Simulation summary

With LDA, we obtain for B2 rhodium aluminide (Pm3̄m) a cell volume of 25.68 Å³ and a number of atoms in the cell of 2.
With r²SCAN, we obtain for Ag2GeTe3 (Cm) a cell volume V (Z = 2) of 375.9 Å³.
With HSE, we obtain for Ag₂GaAlSe₂S₂ (C2) a cell volume of 371.0 Å³ and a number of formula units Z of 2.
Calculations on Hf2Pb (I4/mcm) with GGA-PBEsol yield a cell volume V of 269.1 Å³, a number of formula units Z of 4 and a volume per atom of 22.43 Å³.
With r²SCAN, we obtain for Ti₃Nb₂Mn₅ (R3̄m) a unit-cell volume (hexagonal axes, 60 atoms) of 898.2 Å³.
Calculations on Y₂ZnIn (Fm3̄m) with BEEF-vdW yield a unit cell volume of 402.5 Å³ and a number of atoms in the cell of 16.
Calculations on Mg₃RhIn (Cmcm) with r²SCAN yield a cell volume (Z = 4) of 389.8 Å³.
With MACE-MPA-0 (machine-learned potential), we obtain for BaPbS₂O₈ (Pmc2₁) a volume of the conventional unit cell of 357.1 Å³ and a number of atoms in the cell of 24.
With HSE, we obtain for Mg3V2O8 (P4332) a unit cell volume of 573.0 Å³ and a number of atoms in the cell of 52.
Calculations on TaRh (P4/mmm) with BLYP yield a unit-cell volume (Z = 1) of 33.22 Å³.
Calculations on K3AgNp2O9 (P-3m1) with r²SCAN yield a unit-cell volume of 233.8 Å³ and a number of atoms in the cell of 15.
With r²SCAN+U+rVV10, we obtain for CsPb2VI8 (P-1) a unit cell volume (12 atoms) of 496.0 Å³ and a volume per atom of 41.33 Å³.
With r²SCAN+rVV10, we obtain for NaLiNb₂O₆ (R3) a volume of the unit cell (hexagonal axes) of 338.1 Å³ and a number of atoms in the cell of 30.
Calculations on InBAlN₃ (P3m1) with GGA-PBEsol yield a volume of the conventional unit cell of 126.0 Å³ and a number of formula units Z of 2.
Calculations on HoRh (Pm-3m) with OFR2 yield a cell volume V (2 atoms) of 38.10 Å³.
With r²SCAN+rVV10, we obtain for muriate of potash (KCl) (F4̄3m) a unit cell volume of 337.6 Å³ and a number of formula units Z of 4.
With r²SCAN, we obtain for Sr5In3 (I4/mcm) a conventional cell volume of 1272 Å³, a number of atoms in the cell of 32 and a volume per atom of 39.76 Å³.
Calculations on Y3Ru2Sn (P4/mmm) with PET-OMat-S (machine-learned potential) yield a conventional cell volume (6 atoms) of 132.8 Å³.
Calculations on Cd₄ZnSe₅ (R3m) with HSE06+D3 yield a unit cell volume (hexagonal axes) of 797.7 Å³ and a number of formula units Z of 3.
Calculations on Cd4Te3Se (Pm-3m) with GGA-PBEsol yield a volume of the conventional unit cell of 207.5 Å³, a number of atoms in the cell of 8 and a volume per atom of 25.94 Å³.
Calculations on Sr₄Co₃F₁₄ (P6̄2m) with PBE+U yield a conventional cell volume (21 atoms) of 298.2 Å³.
Calculations on epsilon-ZrH2 (I4/mmm) with GGA-PBEsol yield a unit cell volume of 53.58 Å³ and a number of formula units Z of 2.
Calculations on Bi8Se5STe6 (Pm) with rev-vdW-DF2 yield a cell volume V of 630.3 Å³ and a number of atoms in the cell of 20.
With rev-vdW-DF2, we obtain for CdPb₃Cu₂O₆ (P4mm) a unit cell volume of 189.5 Å³ and a number of formula units Z of 1.